With r²SCAN, we obtain for TiTaNb2C4 (P2/m, #10) a dip position in the reflection spectrum of 490 nm and a dip reflectance of 33 %.
With PET-OMAD-S (machine-learned potential), we obtain for Zr3V3N4 (R32, #155) an average volume per atom of 11.7 Å³ per atom.